r²SCAN predicts that gamma-boron has a density of 2.57 g/cm³, an energy above competing phases of 29 meV/atom and a cohesive energy of 6.16 eV/atom. As measured, it has a density of 2.52 g/cm³ (γ (orthorhombic)). As measured, B (rhombohedral, R-3m) has a cohesive energy of 5.77 eV per atom.